Calculated properties

r²SCAN+U gives Ba5V5O14 (C2) a Ba 5p electron count per atom (filled states) of 5.9, a barium 5p band centre (filled states only, valence band top at zero) of -12.86 eV, a V 3d electron count per atom (filled states) of 3.1, a vanadium 3d band centre (filled states only, valence band top at zero) of -3.80 eV, an O 2p electron count per atom (filled states) of 5.0 and an oxygen 2p band centre (filled states only, valence band top at zero) of -4.44 eV.

r²SCAN+U gives Cu2Co2O3 (Amm2) an enthalpy of formation of -0.8 eV atom⁻¹.